First-principles data

CoSi₂(110)/Si(110) interface with Pt substituted for Co (0.8×10¹⁴ cm⁻²) was studied in DFT (r2SCAN) (remark: an idealized interface; this method failed its lab check), where its Schottky barrier height change for electrons relative to the clean interface equals -0.01 eV.